First-principles data

crystal; symmetry; case; functional; remark; result
Rb2AgBiF6 (rubidium silver bismuth fluoride); P2_1/c; -; r2SCAN shifted to the HSE06 gap; -; "photon energy at which the direct absorption coefficient reaches 1 μm⁻¹ 5.10 eV; calculated absorption onset relative to the band gap 0.68 eV; photon energy at which the direct absorption coefficient reaches 10 μm⁻¹ 5.15 eV; direct-transition absorption coefficient α(589 nm) 0.00 per μm; ideal solar cell efficiency for a 0.5 μm thick absorber with direct absorption only 0.0 %"
TaVPt2; Cmmm; -; DFT (r2SCAN); -; "plasma frequency 4.44 eV; vF,rms 4.74 ×10⁵ m/s; bulk resistivity × electron mean free path 13.2 ×10⁻¹⁶ Ω m²; minimum plasma frequency 4.09 eV; largest principal value of ωp 4.65 eV; resistivity × MFP along the best axis 11.9 ×10⁻¹⁶ Ω m²"
Ba4Ag3; R-3m; -; DFT (r2SCAN); -; "barium 5d density of states at the Fermi energy per eV per barium atom 1.08; silver 4d density of states at the Fermi energy per eV per silver atom 0.028"
Co2ZnAl intermetallic; Fm-3m; -; DFT (r2SCAN); -; DOS at the Fermi level 0.31 per eV per atom
RbPuGeS3; P2_1/m; -; r2SCAN+rVV10; -; "energy above hull (E_hull) 84 meV per atom; cohesion energy 4.35 eV/atom; calculated density 4.81 g/cm3; SOC-corrected formation energy -1.358 eV/atom"
BiPo2Te3; Cmcm; -; r2SCAN+rVV10; -; calculated band gap 0.0 eV
Ca3PbGe2O8; C2; -; PBEsol0; doubtful: the cell and its end members may not have kept one structure; E_mix (ref. Ca2GeO4 and Pb2GeO4, both Fddd) 9.749 meV per atom
Sr6Fe(CN2)2N3; P21212; -; DFT (r2SCAN); -; magnetic moment per atom 0.0 Bohr magnetons per atom
NaLi2LaBi2 intermetallic; P-3m1; -; DFT (PBEsol); doubtful: the gap is so narrow that the bands may be inverted; electron effective mass 0.35 m_e
ZnPdGaO4 (zinc palladium gallium oxide); C2/m; -; hybrid DFT (HSE06); -; calculated minimum direct energy gap 1.51 eV
BeCrP2O7; P2_1; temperature: 600; hybrid DFT (HSE06); without scattering by spins; "κL along the highest-κL direction (BTE, HSE06, 600 K) 2.66 W/(m·K); mean lattice contribution to the thermal conductivity at 600 K with all elements monoisotopic (Boltzmann equation, HSE06) 2.27 W/(m·K); κL along a at 600 K (HSE06, BTE) 2.49 W/(m·K); lattice thermal conductivity κb at 600 K from HSE06 BTE calculations 2.26 W/(m·K); component of the lattice thermal conductivity tensor along c at 600 K (DFT-HSE06, BTE) 2.19 W/(m·K)"
Ag2ZnSnSe3S; Cm; -; DFT (r2SCAN); -; "calculated density 5.465 g/cm3; mean nearest-neighbour (NN) spacing 2.453 Å; unit-cell edge length a 7.999 Å; lattice parameter b 8.117 Å; c lattice constant 7.427 Å; conventional unit cell angle β 122.6 °"
CsIn(HPO4)2; P2_1/c; -; DFT (r2SCAN); -; "size of the In NMR quadrupolar coupling CQ 52.9 MHz; highest In NQR frequency 8.73 MHz"
Pd5InAs (palladium indium arsenide); P4/mmm; -; DFT (r2SCAN); -; "electrical resistivity along the a axis at room temperature 15 μΩ·cm; ρ (I ∥ c) at room temperature 9.8 μΩ·cm"
PtNi4CuAl6 intermetallic; P4mm; neutral Ni-site vacancy (V_Ni) (site 2 of 4), 24 atoms/cell; DFT (PBEsol); -; electronic density of states near the Fermi level (within about 0.4 eV) 0.357 states/eV per atom
Nb8Tl; Fmmm; -; mBEEF; -; electronic density of states near the Fermi level (within about 0.2 eV) 0.926 states/eV per atom